{"compound": "Sc3PdPtIn3", "space_group": "P-6, #174", "method": "r2SCAN", "reflectance (450 nm) [%]": 47, "reflectance (550 nm) [%]": 55, "reflectance (633 nm) [%]": 60, "reflectance (650 nm) [%]": 61}
{"compound": "Au3Ge2", "space_group": "Cmcm", "method": "r2SCAN", "reflectance (450 nm) [%]": 71, "reflectance (550 nm) [%]": 73, "reflectance (633 nm) [%]": 75, "reflectance (650 nm) [%]": 75}